AM05 predicts that L12 TiPd₃ (ε_biax = -3% in the (111) plane) has a DOS within ~0.2 eV of EF of 0.546 states/eV per atom and a Fermi-surface average of vF of 2.168 10⁵ m/s.
HISS+SOC gives orthorhombic CaB₂S₄ (Cccm, No. 66) (remark: doubtful) a directional harmonic mean hole mass ⟨1/mh*⟩⁻¹ of 0.597 mₑ.